Q: What does MACE-MPA-0 (machine-learned potential) give for In₅NP₂As₂ (#160)?
A: The volume of the conventional unit cell (hexagonal axes, 30 atoms) is 763.8 Å³.

Task: estimate the MS-B86bl result for VTaNbC₃ (#164).
Answer: unit cell volume 125.3 Å³ and number of atoms in the cell 12

Task: estimate the HSE06+D3(BJ) result for SbSeI (#12).
Answer: volume of the conventional unit cell (Z = 4) 368.4 Å³ and volume per atom 30.70 Å³

Q: What does r²SCAN give for BaGeN₂ (#122)?
A: The conventional cell volume (Z = 4) is 252.3 Å³ and the volume per atom is 15.77 Å³.

Q: What does GGA-PBEsol give for Hf3GeO (Cmcm)?
A: The unit cell volume is 314.4 Å³ and the number of formula units Z is 4.

Task: estimate the r²SCAN result for TlY₇N₇ (#123).
Answer: volume of the conventional unit cell (15 atoms) 240.3 Å³

Q: What does HSE give for CaTe₃O₈ (#15)?
A: The volume of the unit cell is 654.7 Å³, the number of atoms in the cell is 48 and the volume per atom is 13.64 Å³.

Q: What does PET-OMAD-S (machine-learned potential) give for TiAgIn (#194)?
A: The unit cell volume (Z = 2) is 108.4 Å³ and the volume per atom is 18.07 Å³.

Task: estimate the GFN1-xTB (tight binding) result for 2H-NbSe2 (P63/mmc).
Answer: conventional cell volume (6 atoms) 106.5 Å³

Q: What does r²SCAN+rVV10 give for NiSb₁₅Si₁₆Te₄₈ (#146)?
A: The cell volume (hexagonal axes) is 7658 Å³ and the number of atoms in the cell is 240.

Task: estimate the GGA-PBEsol result for α-LiAlO2 (R-3m).
Answer: unit cell volume (hexagonal axes) 96.48 Å³ and number of atoms in the cell 12

Q: What does r²SCAN give for YCuGeH (#164)?
A: The unit cell volume is 117.8 Å³, the number of atoms in the cell is 8 and the volume per atom is 14.72 Å³.